Computed values

rock-salt InAs (Fm-3m) / PET-MAD-S 1.6 (machine-learned potential) / cell volume V (Z = 4): 183.8 Å³
LiTl2GaF6 (P-3m1) / r²SCAN / cell volume V (10 atoms): 150.9 Å³